Simulation summary

When AlB3P4 (Cm) is calculated with CHGNet 0.3.0 (machine-learned potential), the unit-cell volume is 218.5 Å³ and the number of atoms in the cell is 16.

When Ba2Fe2O5 (I-42m) is calculated with r2SCAN+rVV10, the unit-cell volume (18 atoms) is 262.3 Å³.

We ran DFT-r2SCAN on VWSi2 (P1) and found that its unit-cell volume (Z = 11) is 581.7 Å³ and its volume per atom is 13.22 Å³.

We ran HSE06+D3(BJ) on La2InSbTe6 (Cm) and found that its unit-cell volume (Z = 2) is 687.1 Å³.

We ran r2SCAN+D3(BJ) on In3GaTeSe2S (Pm) and found that its unit-cell volume is 233.5 Å³ and its number of formula units Z is 1.

When β-indium(II) selenide is calculated with r2SCAN+D3(BJ)-ATM, the unit-cell volume is 238.9 Å³, the number of atoms in the cell is 8 and the volume per atom is 29.87 Å³.

When Tl2Te5 (I4/m) is calculated with PET-OMat-S+D3(BJ) (machine-learned potential), the unit-cell volume (Z = 2) is 471.9 Å³ and the volume per atom is 33.71 Å³.

When tin ditelluride (SnTe2) (Pa-3) is calculated with AM05, the unit-cell volume (12 atoms) is 424.5 Å³.